MACE-MPA-0 (machine-learned potential) run on AuRhGeSe4 (Imma) finished: cell volume (28 atoms) = 623.2 Å³
PET-OMat-S (machine-learned potential) run on CdHgSeTe (R3m) finished: cell volume (hexagonal axes) = 401.0 Å³, number of atoms in the cell = 12, volume per atom = 33.42 Å³
MEAM (force field) run on CuNi (Pmma) finished: volume of the unit cell = 45.48 Å³, number of formula units Z = 2
DFT (r2SCAN) run on SnPbO3 (Cmcm) finished: volume of the unit cell = 282.0 Å³, number of formula units Z = 4
r2SCAN+rVV10 run on Ag2Ga2Se3S (C2) finished: cell volume = 373.8 Å³, number of formula units Z = 2
SevenNet-0 (machine-learned potential) run on Heusler FeCo2Ge (Fm-3m) finished: unit-cell volume (16 atoms) = 188.5 Å³, volume per atom = 11.78 Å³
r2SCAN+rVV10 run on SnCO2Cl (C2/m) finished: volume of the conventional unit cell (20 atoms) = 340.5 Å³
DFT (r2SCAN) run on NdAsO4 (P21/c) finished: unit cell volume (Z = 4) = 319.4 Å³
DFT (r2SCAN) run on RhIr (P4/mmm) finished: volume of the unit cell = 27.90 Å³, number of formula units Z = 1, volume per atom = 13.95 Å³
SevenNet-0 (machine-learned potential) run on Pd6Ba2GeAs (R-3m) finished: unit-cell volume (hexagonal axes) = 675.2 Å³, number of formula units Z = 3
HISS+SOC run on Cu2SiS3 (Imm2) finished: unit cell volume = 211.8 Å³, number of atoms in the cell = 12
DFT (r2SCAN) run on Ru2FeSc (Fm-3m) finished: volume of the unit cell (16 atoms) = 232.8 Å³